Simulation summary

## AgAlSi3O8 [P-1]
r²SCAN results
computed band gap: 3.47 eV

## TlSb(SO4)2 [P-3]
HSE06 results
computed band gap: 5.28 eV

## monoclinic Zr4CoPdP2 [Pm]
HSE06 results
computed band gap: 0.00 eV

## orthorhombic CaGe3S4 [Cmcm]
HSE06 results
computed band gap: 1.08 eV